DFT results

When Pu3KCs4Cl12 [Im-3m] is calculated with r²SCAN+rVV10, the magnetic moment at the Pu site is 5.15 μB.